DFT results

| Crystal | Symmetry | Functional | ΔH_f [eV/atom] |
|---|---|---|---|
| Cu2KH3P2O8F2 | C2/m | r2SCAN+U | -1.9 |
| PbGeS2O8 | R-3m | r2SCAN meta-GGA | -1.4 |